Simulation summary

At the DFT (PBEsol) level, Zn₂Ge in Fm-3m shows a conventional cell volume of 209.7 Å³, a number of formula units Z of 4 and a volume per atom of 17.48 Å³. At the rVV10 level, Sr2H4Se3S in Cm shows a conventional cell volume (20 atoms) of 476.7 Å³ and a volume per atom of 23.83 Å³. According to DFT-LDA, ZnNiAs in F-43m has a conventional cell volume (Z = 4) of 170.8 Å³ and a volume per atom of 14.24 Å³. According to HSE06 hybrid DFT, SbNO in I2₁2₁2₁ has a conventional cell volume of 246.6 Å³, a number of atoms in the cell of 12 and a volume per atom of 20.55 Å³. At the r²SCAN+SOC level, Ru₂La₂MgLiSi₄ in C222 shows a conventional cell volume (20 atoms) of 368.6 Å³. According to HSE06+D3, titanium(II) fluoride in R3m has a conventional cell volume (hexagonal axes, Z = 3) of 103.5 Å³. According to r2SCAN meta-GGA, ScHfP2 in P4/mmm has a conventional cell volume of 72.74 Å³ and a number of atoms in the cell of 4. At the r2SCAN meta-GGA level, Al₂NiDy₂Sr₄O₁₁ in C2/m shows a conventional cell volume of 500.4 Å³ and a number of formula units Z of 2. According to r²SCAN+rVV10, Ba₃GeO in P4₂/nmc has a conventional cell volume (40 atoms) of 1218 Å³. According to r2SCAN meta-GGA, Pb₃Cd₃Th₂ in Pmmm has a conventional cell volume (Z = 1) of 217.6 Å³. According to r²SCANh, PbHfO3 in Pbam has a conventional cell volume of 561.6 Å³, a number of formula units Z of 8 and a volume per atom of 14.04 Å³. According to MS-PBEl, strontium carbonate in R3m has a conventional cell volume (hexagonal axes) of 205.6 Å³, a number of formula units Z of 3 and a volume per atom of 13.70 Å³. At the r²SCAN+rVV10 level, Zn₂PN₃ in Cmc2₁ shows a conventional cell volume (24 atoms) of 248.9 Å³. At the DFT (PBEsol) level, AlNiTiCo in Pmmm shows a conventional cell volume (Z = 1) of 48.60 Å³. According to r2SCAN meta-GGA, MoZn₃O₆ in P-42₁m has a conventional cell volume of 913.6 Å³, a number of formula units Z of 8 and a volume per atom of 11.42 Å³. According to r2SCAN meta-GGA, Bi₂InY in P4/mmm has a conventional cell volume of 117.4 Å³ and a number of atoms in the cell of 4. At the PET-OMAD-S (machine-learned potential) level, AlInN₂ in Pna2₁ shows a conventional cell volume (16 atoms) of 203.8 Å³ and a volume per atom of 12.73 Å³. According to DFT (PBEsol), Al₈Cu₄Np in I4/mmm has a conventional cell volume of 385.9 Å³ and a number of formula units Z of 2. At the r2SCAN meta-GGA level, Zn3S2Se in P-4m2 shows a conventional cell volume of 247.0 Å³ and a number of atoms in the cell of 12. At the r2SCAN meta-GGA level, Pt₂NiFe₄ in I4/mmm shows a conventional cell volume of 181.6 Å³ and a number of formula units Z of 2. At the MACE-MPA-0 (machine-learned potential) level, SnRuSr₂O₆ in P4/mcc shows a conventional cell volume (Z = 2) of 264.2 Å³ and a volume per atom of 13.21 Å³. At the r²SCAN+U level, trichromium tetroxide in I4₁/amd shows a conventional cell volume of 291.2 Å³ and a number of formula units Z of 4. At the PET-OMat-S (machine-learned potential) level, W₂CrCN₂ in Amm2 shows a conventional cell volume (12 atoms) of 117.5 Å³. According to TM, HfAl2 in P6/mmm has a conventional cell volume of 51.54 Å³ and a number of formula units Z of 1. At the PET-OMat-S (machine-learned potential) level, Au₂LiNaGe₂ in Imm2 shows a conventional cell volume of 235.6 Å³ and a number of atoms in the cell of 12. At the r2SCAN meta-GGA level, Si2SnGe in C2/m (remark: doubtful: a label or description may not fit the structure that was computed) shows a conventional cell volume of 209.8 Å³ and a number of atoms in the cell of 8. According to r²SCAN+U+rVV10, MnCu₂PbCl₈ in P-1 has a conventional cell volume of 284.8 Å³ and a number of formula units Z of 1. At the r²SCAN+rVV10+SOC level, BiAu₂Cs₄Sb in Amm2 shows a conventional cell volume of 662.5 Å³ and a number of formula units Z of 2. According to PET-OMat-S (machine-learned potential), MgGeS₂ in R-3m has a conventional cell volume (hexagonal axes, Z = 3) of 231.0 Å³ and a volume per atom of 19.25 Å³. At the r2SCAN meta-GGA level, ScMnN₂ in C2/m shows a conventional cell volume (8 atoms) of 84.56 Å³. At the r2SCAN meta-GGA level, ZnNi₅Mg₂B₂ in P4/mbm shows a conventional cell volume of 216.8 Å³ and a number of formula units Z of 2. According to r²SCAN+D3(BJ), PtSSe in C2/m has a conventional cell volume (Z = 4) of 254.8 Å³ and a volume per atom of 21.23 Å³.